orthorhombic Al2V (Fddd, #70) / r2SCAN / density of states within about 0.4 eV of the Fermi level 0.586 states/eV per atom
tetragonal F8Na3Np (I4/mmm, #139) / r2SCAN+U / field gradient Vzz (F) 6.62 ×10²¹ V/m² / field gradient's asymmetry (F) 0.24
wurtzite AlAs (P63mc), electrons / HSE06 + spin-orbit coupling / highest power factor over relaxation time (300 K) 40 ×10¹⁰ W/(m K² s) / highest power factor over relaxation time (600 K) 100 ×10¹⁰ W/(m K² s) / highest power factor over relaxation time (900 K) 170 ×10¹⁰ W/(m K² s)
tetragonal In3La2Sn3 (P4mm, #99) / r2SCAN / bulk modulus 51 GPa